First-principles data

1. ZnBe3Te4 (#121), put: donor, on: cation, density: saturated, kelvin: 300, level: hse06-edges: py-sc-fermi, on r2SCAN's energies with HSE06's band edges log10 of the free electrons per cm³ at 300 K 7.8, log10 of the dissolved donor atoms per cm³ 18.4, Fermi level at 300 K, below the conduction-band bottom 0.67 eV